DFT results

trilithium nitride (Li$_3$N) (space group Pm-3m), -2% strain applied along the [001] axis by WC -> elastic strain energy 2.082 meV atom⁻¹, stress along the uniaxial loading direction (positive for tension) -2.378 GPa
AcGaIO$_6$ (space group P312) by r2SCAN -> calculated band gap with SOC 0.00 eV
ZnNi$_3$B$_4$O$_{10}$ (space group P1) by r²SCAN+U -> effective mass of electrons along the crystallographic a axis 5.0 m₀
Hg$_2$CdZnS$_4$ (space group I-42m), free carriers (electrons) by HSE06 with spin–orbit coupling -> Seebeck coefficient (1e+18 cm⁻³ doping, 900 K) -384 μV K⁻¹, Seebeck coefficient (1e+19 cm⁻³ doping, 900 K) -198 μV K⁻¹, Seebeck coefficient (1e+20 cm⁻³ doping, 900 K) -70 μV K⁻¹
PtAu$_8$Ag$_6$ (space group R-3), point defect V$_{\mathrm{Au}}$[0] (next to 6 Ag and 7 Au), 30-atom supercell by r2SCAN -> DOS within ~0.4 eV of E$_F$ 0.264 states/eV per atom
Zr$_5$CuIn$_3$ (space group P-62m) by r2SCAN -> Zr 4d PDOS per atom integrated over occupied states 3.0, occupied Zr 4d band centre relative to E$_F$ -1.37 eV, Cu 3d PDOS per atom integrated over occupied states 9.6, occupied Cu 3d band centre relative to E$_F$ -3.23 eV, In 5s PDOS per atom integrated over occupied states 1.2, occupied In 5s band centre relative to E$_F$ -5.70 eV
HfSSe on Mo0.75W0.25Te2 by HSE06 with r²SCAN's spin-orbit shift -> calculated E$_g$(Mo$_{0.75}$W$_{0.25}$Te$_2$) 1.33 eV, calculated E$_g$(HfSSe) 1.41 eV
Sc$_4$SbTe$_3$ (space group I4/mmm), (100)-oriented surface, 5.8 Å thick by r2SCAN -> E$_{surf}$ 0.33 J m⁻²
FeCo$_2$Zn (space group P4/mmm) by r2SCAN -> K$_0$ 176 GPa
CsGdCdSe3 (space group Cmcm), on the r2SCAN+rVV10 structure by HSE06 -> calculated bandgap energy 3.12 eV [experiment: band gap = 2.54 eV (single crystal, (001) face)]
Ca$_5$VN$_5$ (space group Pbcm) by r2SCAN -> one-dimensional rms displacement of Ca atoms at 0 K 0.047 Å, one-dimensional rms displacement of V atoms at 0 K 0.036 Å, one-dimensional rms displacement of N atoms at 0 K 0.060 Å
Bi$_2$In$_2$S (space group R-3m) by SevenNet-l3i5 (machine-learned potential) (remark: doubtful: it relaxed to a cell whose proportions differ from the given one's by over 8%) -> min. optical phonon freq. at Γ (imag. as negative) 12.53 1/cm